Calculated properties

| Formula | Symmetry | System | Functional | Remark | Result |
|---|---|---|---|---|---|
| BaVTeO₆ | P3̄1c, trigonal | - | hybrid DFT (HSE06) | - | magnitude of the largest V magnetic moment within atomic spheres 0.80 Bohr magnetons |
| TbGa₃ | Pm3̄m, cubic | - | DFT (r2SCAN) | - | incompressibility 74 GPa |
| Ni₂FeSbO₆ | R3, rhombohedral | temperature: 300 | r2SCAN+U | without scattering by spins | lattice thermal conductivity along the most conductive direction at 300 K (BTE, r2SCAN+U) 13.34 W/m-K; r2SCAN+U BTE mean phonon thermal conductivity at 300 K neglecting phonon-isotope scattering 12.79 W/m-K; κ_L along a at 300 K (BTE, r2SCAN+U) 12.33 W/m-K; b-axis κ_L at 300 K from the phonon BTE with r2SCAN+U 12.33 W/m-K; κ_L along c at 300 K (r2SCAN+U, phonon BTE) 13.34 W/m-K |
| Ti₂MoRh₉ | P4/mmm, tetragonal | neutral vacancy on the Ti sublattice (VTi), supercell size: 48 atoms | DFT (PBEsol) | - | electronic density of states near the Fermi level (within about 0.4 eV) 0.831 states/eV per atom |
| Cs₃La₂CeS₆ | C2/m, monoclinic | - | r2SCAN+rVV10 | - | average atomic basin volume of cesium from Bader analysis 37.6 Å^3; average atomic basin volume of lanthanum from Bader analysis 21.7 Å^3; average atomic basin volume of cerium from Bader analysis 20.9 Å^3; average atomic basin volume of sulfur from Bader analysis 34.6 Å^3 |
| CaMg₅Ga₂ | Immm, orthorhombic | - | DFT (r2SCAN) | - | electronic density of states near the Fermi level (within about 0.2 eV) 0.342 states/eV per atom |
| YMnInS₃ | Cmcm, orthorhombic | - | DFT (r2SCAN) | - | enthalpy of formation -1.40 eV atom⁻¹ |
| PbZnSe₂ | Pmc2₁, orthorhombic | - | DFT (PBEsol) | - | 193 nm extinction coefficient 1.871 |